## InO6Sn2Ta (Fm-3m, #225)
DFT (r2SCAN) results
unit-cell volume: 548.8 Å³
number of atoms in the cell: 40
volume per atom: 13.72 Å³